First-principles data

Q: What does G0W0 from r2SCAN give for Ba4Ta6O19 (I23)?
A: The theoretical smallest direct gap from G₀W₀, neglecting the electron–hole interaction is 3.97 eV.

Q: What does G0W0 from r2SCAN give for BaTeF6 (P21/m) (gap: G0W0)?
A: The theoretical smallest direct gap from G₀W₀, neglecting the electron–hole interaction is 8.31 eV.